First-principles data

DFT-r2SCAN run on PdRh₅Mg₆ (space group Cmmm, orthorhombic) finished: volume = 14.9 Å³/atom
r²SCAN+rVV10 run on In(001) on AlN(112̄0) finished: shortest distance across = 2.28 Å, interface dipole = 0.354 eV
DFT-r2SCAN run on Ru₂Ge₃ (space group P4̄c2, tetragonal), (112) surface finished: surface energy = 1.77 J/m2
r²SCAN + SOC run on Nb₃SeI₄Cl₃ (space group P3m1, trigonal) finished: valence spin splitting = 0.00 meV, conduction spin splitting = 0.00 meV, conduction spin splitting coefficient α = 0.05 eV Å
r²SCAN+U run on Fe₂MnCa₃O₈ (space group P2₁, monoclinic), (100) surface, top layer 2 O, then O finished: surface energy = 1.42 J/m2
HSE06 + SOC run on In0.1875Ga0.8125As/Al0.5625Ga0.4375As on Al0.125Ga0.875As(001) finished: electron barrier from the first layer into the second = 0.522 eV, hole barrier from the first layer into the second = 0.404 eV, theoretical first layer's gap = 1.033 eV, theoretical second layer's gap = 1.959 eV
SevenNet-l3i5 (machine-learned potential) run on Ti6FeRuRh4 (space group I4/mmm) (remark: doubtful: it relaxed to a cell whose proportions differ from the given one's by over 8%) finished: transverse speed of sound in a polycrystal = 1.904 km/s, elastic Debye temperature = 262.8 K
HISS run on MgYScAu2 (space group I-4m2) finished: density of states within about 0.2 eV of the Fermi level = 0.621 states/eV per atom
r²SCAN+rVV10 run on HgAsP (space group R3m) finished: nearest neighbours (As–P) = 2.37 Å, nearest neighbours (Hg–Hg) = 3.41 Å
DFT-r2SCAN run on MoBC (space group P63mc) finished: energy of formation = -0.07 eV/atom
HSE06 + SOC run on monoclinic NaSbS2 (space group C2/c), electrons finished: Seebeck coefficient at 300 K (doping 1e+18 per cm³) = -544 μV/K, Seebeck coefficient at 300 K (doping 1e+19 per cm³) = -353 μV/K, Seebeck coefficient at 300 K (doping 1e+20 per cm³) = -186 μV/K, Seebeck coefficient at 300 K (doping 1e+21 per cm³) = -52 μV/K
r²SCAN with HSE06 band edges run on Be2TeSe (space group I-42d), interstitial H, in the growth that favours it most finished: formation energy with Fermi level at valence band top (charge +1) = 1.28 eV, formation energy with Fermi level at valence band top (charge -1) = 3.50 eV